[PBE] kagome CsTi3Bi5: net moment = 0.00 μB/formula unit
[r2SCAN] Mn3CuAg (space group #129): total spin moment = 0.00 μB/formula unit
[LDA (VWN)] Tm2O2Te (space group #164) (remark: other calculations of this phase find no net moment): magnetic moment = 3.33 μB/formula unit
[r²SCAN+rVV10] AgGeF3 (space group #143): total magnetic moment per formula unit = 0.00 μB
[optB88-vdW] χ-WCo3 (remark: other calculations of this phase find no net moment): magnetic moment = 0.88 μB per formula unit
[r2SCAN] CaLaNiFeO6 (space group #7): magnetic moment = 5.0 μB per formula unit
[PBE] Ta5Si3C (space group P63/mcm): total spin moment per formula unit = 0.00 μB
[r2SCAN] SmCoGe2 (space group #71) (remark: 4f moments left out): magnetic moment = 0.00 μB/formula unit
[r2SCAN] Y2Pt3Si (space group P63/mmc): net magnetic moment per f.u. = 0.00 μB
[rev-vdW-DF2] Pb2HgO2Cl2 (space group C2/m): net magnetic moment per f.u. = 0.00 μB
[r²SCAN+rVV10] Ta2NbTe4Se2 (space group #156): magnetic moment = 0.00 μB per formula unit
[r²SCAN+U] CaTi3O5 (space group #11): magnetic moment = 0.00 μB per formula unit
[r2SCAN] V4GaC2 (space group #194): total magnetic moment = 0.00 μB per formula unit
[r2SCAN] RbCaAu2As2 (space group #164): magnetic moment = 0.00 μB/formula unit
[r2SCAN] MnFe3Co4 (space group Im-3m): magnetic moment = 18.9 μB per formula unit
[LDA] TiPd3Zn2 (space group #123): magnetic moment per formula unit = 0.00 μB
[r²SCAN+rVV10] NaAgSc6I12 (space group #148): magnetic moment per formula unit = 0.00 μB
[r2SCAN] YNiAl (space group #189): magnetic moment per formula unit = 0.00 μB
[r²SCAN+D3(BJ)] VSn2TaTe2Se6 (space group #6) (remark: another spin order may be lower): net moment per formula unit = 1.23 μB
[r²SCAN+rVV10] HfZr3BN3 (space group #221): net magnetic moment per f.u. = 0.00 μB
[HSE06] BaGa4O7 (space group C2/c): total magnetic moment = 0.00 μB/formula unit
[r2SCAN] RbYbBr3 (space group Pnma): net moment = 0.00 μB/formula unit
[r²SCAN+rVV10] BaH2SI2 (space group #62): net magnetic moment = 0.00 μB per formula unit
[HSEsol] Cs4RbAu5 (space group #83): net magnetic moment = 0.00 μB per formula unit
[LDA] FeTe (space group #194) (remark: other calculations of this phase find no net moment): net magnetic moment = 2.01 μB/formula unit
[PBEsol] Pr2O2S (space group #164) (remark: other calculations of this phase find no net moment): total spin moment = 4.0 μB per formula unit
[r2SCAN] Rb2Bi2Mn2O7 (space group #164) (remark: another spin order may be lower): total spin moment per formula unit = 8.00 μB
[r2SCAN] Co2AsS3 (space group P21): total spin moment = 1.00 μB/formula unit
[r2SCAN] NaCr5Se8 (space group P-1): magnetic moment = 15.00 μB/formula unit
[rev-vdW-DF2] MoReS4 (space group P-6m2): total magnetic moment per formula unit = 0.29 μB
[r2SCAN] NaBC7 (space group #10): total magnetic moment = 0.00 μB per formula unit
[r2SCAN] Ni8Si (space group #139): total magnetic moment = 3.84 μB/formula unit